Simulation summary

DFT (r2SCAN) gives CaCO3 [P321] a refractive indices for light polarised (across c) of 1.672 and a refractive indices for light polarised (along c) of 1.504. When CaCO3 (calcite, R-3c) is measured, the refractive index is 1.48 (single crystal, at 589 nm, along c). When CaCO3 (hexagonal) is measured, the refractive index is 1.6584 (single crystal, at 589 nm, in the basal plane, 298 K). DFT (r2SCAN) predicts that the 121Sb Mössbauer spectrum of Hf$_{2}$Ni$_{2}$GaSb [No. 122] has an isomer shift against InSb (Sb) of 2.93 mm/s, a quadrupole coupling (Sb) of -1.40 mm/s, a field gradient Vzz (Sb) of 3.20 ×10²¹ V/m² and a field gradient's asymmetry (Sb) of 0.00.